Computed values

At the DFT-r2SCAN level, YLa (P-6m2) shows a unit cell volume of 71.28 Å³ and a number of atoms in the cell of 2. At the r2SCAN+D3(BJ) level, InSb5Se4Te5 (Cm) shows a volume of the unit cell of 910.1 Å³, a number of atoms in the cell of 30 and a volume per atom of 30.34 Å³. At the DFT-r2SCAN level, Cu3Ga (Pm-3m) shows a unit cell volume of 48.58 Å³ and a number of formula units Z of 1. According to DFT-r2SCAN, Sc2Mg7N (P-3m1) has a unit cell volume of 207.6 Å³ and a number of formula units Z of 1. At the r2SCAN+rVV10 level, Tb19As7Se18 (P1) shows a conventional cell volume (Z = 1) of 1213 Å³ and a volume per atom of 27.56 Å³. According to PET-OMat-S (machine-learned potential), Sc3HfZr2Ir6 (Cmmm) has a unit cell volume (24 atoms) of 418.2 Å³ and a volume per atom of 17.43 Å³. At the GFN1-xTB (tight binding) level, PbGe14Si (P3m1) shows a unit cell volume (16 atoms) of 401.4 Å³ and a volume per atom of 25.09 Å³. According to DFT-PBEsol, CaHgAl4Ge2 (R-3m) has a unit-cell volume (hexagonal axes) of 497.4 Å³, a number of formula units Z of 3 and a volume per atom of 20.72 Å³. According to DFT-r2SCAN, Ti2PdPtAl2 (P-6m2) has a volume of the conventional unit cell (6 atoms) of 91.98 Å³. At the N12 level, YAgAl (Imm2) shows a conventional cell volume of 252.9 Å³, a number of atoms in the cell of 12 and a volume per atom of 21.07 Å³. According to DFT-r2SCAN, Zr7TiNi4 (Imma) has a unit cell volume of 866.9 Å³ and a number of formula units Z of 4. At the DFT-PBE level, Au3Zn (Pm-3m) shows a volume of the unit cell (4 atoms) of 68.57 Å³ and a volume per atom of 17.14 Å³.